{"compound": "InGa3N2As2", "space_group": "#156", "method": "r²SCAN", "cell volume V [Å³]": 142.0, "number of formula units Z": 1, "volume per atom [Å³]": 17.75}
{"compound": "RbKCu2F6", "space_group": "#83", "method": "r²SCAN", "cell volume V [Å³]": 137.1, "number of formula units Z": 1}
{"compound": "Cd2InVAs4", "space_group": "#82", "method": "r²SCAN", "cell volume V [Å³]": 421.2, "number of formula units Z": 2}
{"compound": "Y2FeAl3", "space_group": "#166", "method": "r²SCAN", "cell volume V (hexagonal axes, 18 atoms) [Å³]": 350.1}
{"compound": "TiCuAl", "space_group": "P-6m2", "method": "PET-OMat-S (machine-learned potential)", "cell volume V [Å³]": 44.69, "number of formula units Z": 1}
{"compound": "scheelite-type AgTcO4", "space_group": "I41/a", "method": "PW91", "cell volume V (Z = 4) [Å³]": 335.1}
{"compound": "HgAlSi5As3", "space_group": "#1", "method": "r²SCAN+rVV10", "cell volume V [Å³]": 219.7, "number of atoms in the cell": 10}
{"compound": "AgLaYAl", "space_group": "#216", "method": "r²SCAN", "cell volume V (16 atoms) [Å³]": 420.7}
{"compound": "C7H12Cl6N6O6", "space_group": "#5", "method": "vdW-DF-cx", "cell volume V [Å³]": 831.5, "number of formula units Z": 2}
{"compound": "Sr8CuIn14SbSe16S16", "space_group": "#6", "method": "HSEsol", "cell volume V (56 atoms) [Å³]": 1491, "volume per atom [Å³]": 26.63}
{"compound": "CrRhSn2", "space_group": "#164", "method": "r²SCAN", "cell volume V (80 atoms) [Å³]": 1547}
{"compound": "In2Ga2SSe3", "space_group": "#156", "method": "PBE+D4", "remark": "doubtful: the cell isn't fully relaxed", "cell volume V [Å³]": 208.1, "number of formula units Z": 1, "volume per atom [Å³]": 26.01}
{"compound": "YGaAl6O12", "space_group": "P1", "method": "r²SCAN", "cell volume V (20 atoms) [Å³]": 206.7, "volume per atom [Å³]": 10.33}
{"compound": "Y6GaSn2", "space_group": "#189", "method": "r²SCAN", "cell volume V [Å³]": 255.3, "number of atoms in the cell": 9}
{"compound": "Pb2InNbO6", "space_group": "#123", "method": "LDA", "cell volume V (Z = 1) [Å³]": 132.5}
{"compound": "Cs3KRb2Au3I3", "space_group": "#8", "method": "PET-MAD-S 1.6 (machine-learned potential)", "cell volume V [Å³]": 1151, "number of atoms in the cell": 24}
{"compound": "pure-silica chabazite (SiO2)", "space_group": "#166", "method": "r²SCAN", "cell volume V (hexagonal axes) [Å³]": 2377, "number of formula units Z": 36, "volume per atom [Å³]": 22.01}
{"compound": "Cu2BeSnTe4", "space_group": "#82", "method": "HSE06+D3", "cell volume V (Z = 2) [Å³]": 411.7, "volume per atom [Å³]": 25.73}
{"compound": "WTiC2", "space_group": "#187", "method": "SevenNet-0 (machine-learned potential)", "cell volume V (Z = 1) [Å³]": 48.96}
{"compound": "MgAgGaSe2S", "space_group": "P1", "method": "optPBE-vdW", "cell volume V (12 atoms) [Å³]": 301.8, "volume per atom [Å³]": 25.15}
{"compound": "Zr2Ti2NbN5", "space_group": "#12", "method": "MACE-MPA-0 (machine-learned potential)", "cell volume V (20 atoms) [Å³]": 219.3, "volume per atom [Å³]": 10.97}
{"compound": "H2CdO2", "space_group": "P-3m1", "method": "LDA", "cell volume V (5 atoms) [Å³]": 46.53, "volume per atom [Å³]": 9.305}
{"compound": "chalcopyrite CuInTe2", "method": "PBEsol", "cell volume V (Z = 4) [Å³]": 471.0, "volume per atom [Å³]": 29.44}
{"compound": "ScCu5Au4", "space_group": "#12", "method": "r²SCAN", "cell volume V [Å³]": 296.3, "number of formula units Z": 2}